Simulation summary

At the r2SCAN+rVV10 level, 22.1Ga₂O₃·20.7In₂O₃·30SnO₂·27.1ZnO glass (remark: a learned potential made the glass; this method failed its lab check; its conductivities tend to be low) shows a Allen-Feldman thermal conductivity (600 K) of 0.892 W/(m K). At the r2SCAN+rVV10 level, 94.2TiO₂·5.8Ta₂O₅ glass (remark: a learned potential made the glass; this method failed its lab check; its conductivities tend to be low) shows a Allen-Feldman thermal conductivity (600 K) of 1.31 W/(m K).